Q: What does r2SCAN give for LiNi4O5 (space group I4/m)?
A: The volume-normalized absorption cross-section of a small spherical particle in water, averaged over λ = 700–1350 nm is 16.0 μm² per μm³ and the volume-normalized absorption cross-section of a small spherical particle in water, averaged over λ = 400–700 nm is 12.2 μm² per μm³.